Calculated properties

r2SCAN+rVV10 gives C18H8CuF4N2O4 (space group P-1) a m_h* (18° from a) of 11 m_e and a hole effective mass m_h* at 21° to the [01−1] axis of 42 m_e.
r²SCAN gives Na2GaAlS4 (space group I-4) a m_h* (ab plane) of 1.5 m_e and a c-axis hole mass m_h,c of 0.64 m_e.